DFT results

formula	symmetry	functional	result
antiperovskite HLi$_{3}$S	-	r2SCAN+rVV10	magnetic moment 0.00 μB per formula unit
trigonal CaGe$_{2}$NaZn$_{2}$	P-3m1	r2SCAN meta-GGA	magnetic moment 0.00 μB/formula unit